Computed values

r2SCAN predicts that Mn5Si3-type Y5Si3 has a directionally averaged linear thermal expansion coefficient αL at 100 K of 6.1 ppm/K, a directionally averaged linear thermal expansion coefficient αL at 200 K of 8.7 ppm/K, a directionally averaged linear thermal expansion coefficient αL at 300 K of 9.4 ppm/K, a directionally averaged linear thermal expansion coefficient αL at 400 K of 9.7 ppm/K, a directionally averaged linear thermal expansion coefficient αL at 500 K of 9.8 ppm/K and a directionally averaged linear thermal expansion coefficient αL at 700 K of 10.0 ppm/K.